Computed values

Compound  Space group  Theory  Result
HgMgSeTe  #160  DFT-PBE  unit cell volume (hexagonal axes) 382.8 Å³; number of atoms in the cell 12
Hf2Zr2Al3  #191  DFT-PBE  volume of the unit cell (7 atoms) 137.1 Å³